Simulation summary

1. Ag4TeSe (space group #38): r2SCAN meta-GGA computed band gap 0.00 eV